{"formula": "Cu4Pt3", "sg": "#160", "xc": "PBEsol", "volume of the conventional unit cell (hexagonal axes, Z = 3) [Å³]": 276.8}
{"formula": "Ge4SO7", "sg": "#146", "xc": "PBEsol", "volume of the unit cell (hexagonal axes) [Å³]": 358.5, "number of atoms in the cell": 36}